Calculated properties

crystal  functional  result
hexagonal Mg(10-10)/orthorhombic AlGaN2(010) [wurtzite (10-10)] junction  r²SCAN+rVV10  shortest nearest-neighbor distance across the interface 2.01 Å; interface dipole -1.02 eV
face-centered cubic Ag(100)/monoclinic Bi2O3(010) junction  r²SCAN+rVV10  shortest nearest-neighbor distance across the interface 2.29 Å; interface dipole 0.72 eV
orthorhombic TiGe2(010)/cubic SrO(100) junction  r²SCAN+rVV10  shortest nearest-neighbor distance across the interface 1.92 Å; interface dipole 2.15 eV
P63/mmc CuS(0001) on P41212 SiO2(101)  r²SCAN+rVV10  shortest nearest-neighbor distance across the interface 1.98 Å
cubic CdTe(100)/chalcopyrite AgInTe2(001) junction, fit 2  r²SCAN+rVV10  distance between the closest film and substrate atoms 2.78 Å
cubic LaRu2(111)/orthorhombic BaCl2(001) junction  r²SCAN+rVV10  shortest nearest-neighbor distance across the interface 2.49 Å; interface dipole 0.43 eV
Pm-3m TmMg(110) on P63/mmc YCuO2(10-10)  r²SCAN+rVV10  shortest nearest-neighbor distance across the interface 2.01 Å; interface dipole 0.68 eV
Fm-3m PrH2(111) on R-3m Bi2Te3(0001)  r²SCAN+rVV10  shortest nearest-neighbor distance across the interface 3.16 Å; interface dipole -1.12 eV
hexagonal Ta2GaC(0001)/tetragonal HgCdTe2(100) [zincblende (110)] junction  r²SCAN+rVV10  shortest nearest-neighbor distance across the interface 2.72 Å; interface dipole 0.85 eV
trigonal Pd3P2S8(0001)/cubic Si(111) junction  r²SCAN+rVV10  shortest nearest-neighbor distance across the interface 2.24 Å
face-centered cubic Pt(111)/orthorhombic GdAlO3(110) junction  r²SCAN+rVV10  shortest nearest-neighbor distance across the interface 2.03 Å; interface dipole 1.20 eV
Fm-3m LaMg3(111) on P63/mmc WS2(0001)  r²SCAN+rVV10  shortest nearest-neighbor distance across the interface 2.94 Å; interface dipole -1.84 eV